MoNi12Zn3 [P4/mmm, No. 123]
functional: r²SCAN
field gradient Vzz (Mo): 2.54 ×10²¹ V/m²
field gradient's asymmetry (Mo): 0.00
quadrupole coupling size (Mo): 1.35 MHz
highest NQR line (Mo): 0.406 MHz

As2BaHfO8 [C2/m, No. 12], lattice fixed to that of BaHfP2O8
functional: GGA-PBEsol
lowest optical phonon at the zone centre (negative if imaginary): -66.68 cm⁻¹
mean electronic relative permittivity: 3.366
long-wavelength refractive index (mean over directions): 1.835

La2Sb2TeS [P4mm]
functional: r2SCAN+rVV10
density: 6.53 g/cm³

CaCu2Sn [P4/mmm, No. 123]
functional: r²SCAN
calculated band gap: 0.00 eV

WIr3 on InAs(001)
functional: r2SCAN with HSE06 band edges
remark: this method failed its lab check
electron barrier: -0.29 eV
hole barrier: 0.54 eV

NO4Zr [P21/m, No. 11]
functional: r2SCAN+rVV10
volume: 12.1 Å³ per atom

CaO4Sn2(001) surface [Imma, No. 74], terminated by Sn2O4 over Sn, from the bulk band edges
functional: HSE
surface ionization energy: 5.39 eV

Ba2ClN(0001) surface [R-3m, No. 166], terminated by a half layer of Cl over Ba
functional: r2SCAN+rVV10
tensile surface stress averaged over directions: 0.0 N/m

Mg2P2Zn [P3m1, No. 156]
functional: G₀W₀@r2SCAN
calculated excess of the least direct gap over the band gap by G0W0, before the exciton: 0.48 eV

F12Mg3Rb2Sc [R-3m, No. 166]
functional: r²SCAN
field gradient Vzz (Rb): -0.03 ×10²¹ V/m²
field gradient Vzz (Mg): 0.61 ×10²¹ V/m²
field gradient's asymmetry (Mg): 0.52
quadrupole coupling size (Mg): 2.95 MHz
highest NQR line (Mg): 0.844 MHz
field gradient Vzz (Sc): 1.38 ×10²¹ V/m²

B2Hf2Ti [Immm, No. 71]
functional: r²SCAN
field gradient Vzz (Hf): 8.73 ×10²¹ V/m²
field gradient's asymmetry (Hf): 0.61
quadrupole coupling size (Hf): 711 MHz
highest NQR line (Hf): 146 MHz
field gradient Vzz (Ti): -6.64 ×10²¹ V/m²
field gradient's asymmetry (Ti): 0.66

As3Ga3NSb [Pm, No. 6]
functional: GGA-PBEsol
lowest optical phonon at the zone centre (negative if imaginary): 49.13 cm⁻¹